| formula | space group | functional | result |
|---|---|---|---|
| PdNiCaAs2 | I-4m2, #119 | DFT-r2SCAN | average atomic basin volume of calcium from Bader analysis 13.6 Å^3; average atomic basin volume of nickel from Bader analysis 14.2 Å^3; average atomic basin volume of palladium from Bader analysis 18.8 Å^3; average atomic basin volume of arsenic from Bader analysis 21.0 Å^3 |
| C10H7Br5O2 | Cc, #9 | r2SCAN+rVV10 | average atomic basin volume of carbon from Bader analysis 8.9 Å^3; average atomic basin volume of hydrogen from Bader analysis 6.0 Å^3; average atomic basin volume of oxygen from Bader analysis 15.7 Å^3; average atomic basin volume of bromine from Bader analysis 33.6 Å^3 |
| Ir2RhRuLa8 | P2/m, #10 | DFT-r2SCAN | average atomic basin volume of lanthanum from Bader analysis 30.7 Å^3; average atomic basin volume of ruthenium from Bader analysis 36.5 Å^3; average atomic basin volume of rhodium from Bader analysis 36.8 Å^3; average atomic basin volume of iridium from Bader analysis 38.8 Å^3 |
| C13H14BrNO4 | C2 | r2SCAN+rVV10 | average atomic basin volume of carbon from Bader analysis 9.4 Å^3; average atomic basin volume of hydrogen from Bader analysis 6.1 Å^3; average atomic basin volume of oxygen from Bader analysis 17.0 Å^3; average atomic basin volume of nitrogen from Bader analysis 7.2 Å^3; average atomic basin volume of bromine from Bader analysis 37.2 Å^3 |
| CoFeAs | P-62m, #189 | DFT-r2SCAN | average atomic basin volume of iron from Bader analysis 10.7 Å^3; average atomic basin volume of cobalt from Bader analysis 11.1 Å^3; average atomic basin volume of arsenic from Bader analysis 15.6 Å^3 |
| CoCs3Cl5 | I4/mcm, #140 | r2SCAN+U+rVV10 | average atomic basin volume of cesium from Bader analysis 37.4 Å^3; average atomic basin volume of cobalt from Bader analysis 12.7 Å^3; average atomic basin volume of chlorine from Bader analysis 34.6 Å^3 |
| Pd2LaCa | P4/mmm, #123 | DFT-r2SCAN | average atomic basin volume of calcium from Bader analysis 14.2 Å^3; average atomic basin volume of lanthanum from Bader analysis 21.5 Å^3; average atomic basin volume of palladium from Bader analysis 28.7 Å^3 |
| C18H42O2OsP2 | P-1 | r2SCAN+rVV10 | average atomic basin volume of osmium from Bader analysis 22.9 Å^3; average atomic basin volume of hydrogen from Bader analysis 6.5 Å^3; average atomic basin volume of carbon from Bader analysis 9.3 Å^3; average atomic basin volume of phosphorus from Bader analysis 10.5 Å^3; average atomic basin volume of oxygen from Bader analysis 18.4 Å^3 |
| CoV7 | I4/mmm, #139 | DFT-r2SCAN | average atomic basin volume of vanadium from Bader analysis 12.3 Å^3; average atomic basin volume of cobalt from Bader analysis 15.8 Å^3 |
| Fe6Ti5Sc | Immm, #71 | DFT-r2SCAN | average atomic basin volume of scandium from Bader analysis 9.5 Å^3; average atomic basin volume of titanium from Bader analysis 9.6 Å^3; average atomic basin volume of iron from Bader analysis 16.4 Å^3 |
| CuAuSe2S2 | P21/m | DFT-r2SCAN | average atomic basin volume of copper from Bader analysis 13.7 Å^3; average atomic basin volume of gold from Bader analysis 21.9 Å^3; average atomic basin volume of selenium from Bader analysis 23.2 Å^3; average atomic basin volume of sulfur from Bader analysis 21.9 Å^3 |
| Fe3Ni12Pt | P4/mmm | DFT-r2SCAN | average atomic basin volume of iron from Bader analysis 10.2 Å^3; average atomic basin volume of nickel from Bader analysis 10.9 Å^3; average atomic basin volume of platinum from Bader analysis 16.4 Å^3 |
| C16H9ClO4 | P-1, #2 | r2SCAN+rVV10 | average atomic basin volume of carbon from Bader analysis 9.4 Å^3; average atomic basin volume of hydrogen from Bader analysis 6.3 Å^3; average atomic basin volume of oxygen from Bader analysis 15.9 Å^3; average atomic basin volume of chlorine from Bader analysis 30.4 Å^3 |
| V2CP MAX phase | - | DFT-r2SCAN | average atomic basin volume of vanadium from Bader analysis 8.2 Å^3; average atomic basin volume of carbon from Bader analysis 10.9 Å^3; average atomic basin volume of phosphorus from Bader analysis 16.6 Å^3 |
| C6H6Cl3N3O2 | P21/c, #14 | r2SCAN+rVV10 | average atomic basin volume of carbon from Bader analysis 7.7 Å^3; average atomic basin volume of hydrogen from Bader analysis 4.2 Å^3; average atomic basin volume of oxygen from Bader analysis 17.2 Å^3; average atomic basin volume of nitrogen from Bader analysis 15.7 Å^3; average atomic basin volume of chlorine from Bader analysis 27.2 Å^3 |
| Ru3Pt2 | C2/m | DFT-r2SCAN | average atomic basin volume of ruthenium from Bader analysis 13.2 Å^3; average atomic basin volume of platinum from Bader analysis 15.6 Å^3 |
| CoTlLiF6 | P42nm, #102 | r2SCAN+U | average atomic basin volume of lithium from Bader analysis 3.1 Å^3; average atomic basin volume of thallium from Bader analysis 15.0 Å^3; average atomic basin volume of cobalt from Bader analysis 9.2 Å^3; average atomic basin volume of fluorine from Bader analysis 14.2 Å^3 |
| Re13Ce8B12 | R-3m, #166 | DFT-r2SCAN | average atomic basin volume of cerium from Bader analysis 17.7 Å^3; average atomic basin volume of rhenium from Bader analysis 17.5 Å^3; average atomic basin volume of boron from Bader analysis 8.7 Å^3 |
| Co4In | I4/m | DFT-r2SCAN | average atomic basin volume of cobalt from Bader analysis 12.1 Å^3; average atomic basin volume of indium from Bader analysis 15.2 Å^3 |
| ordered Ba2Mg0.5Cd0.5 | P4/mmm, #123 | DFT-r2SCAN | average atomic basin volume of barium from Bader analysis 45.4 Å^3; average atomic basin volume of magnesium from Bader analysis 56.4 Å^3; average atomic basin volume of cadmium from Bader analysis 55.0 Å^3 |
| Ti3CBi | Cmcm, #63 | DFT-r2SCAN | average atomic basin volume of titanium from Bader analysis 11.7 Å^3; average atomic basin volume of carbon from Bader analysis 14.5 Å^3; average atomic basin volume of bismuth from Bader analysis 31.1 Å^3 |
| Pt3La2 | Cmce, #64 | DFT-r2SCAN | average atomic basin volume of lanthanum from Bader analysis 21.1 Å^3; average atomic basin volume of platinum from Bader analysis 23.8 Å^3 |
| Rh5YAs2 | Immm, #71 | DFT-r2SCAN | average atomic basin volume of yttrium from Bader analysis 15.2 Å^3; average atomic basin volume of rhodium from Bader analysis 16.9 Å^3; average atomic basin volume of arsenic from Bader analysis 14.9 Å^3 |
| Bi3Pd4Ca2 | Cmce, #64 | DFT-r2SCAN | average atomic basin volume of calcium from Bader analysis 14.9 Å^3; average atomic basin volume of palladium from Bader analysis 23.0 Å^3; average atomic basin volume of bismuth from Bader analysis 27.4 Å^3 |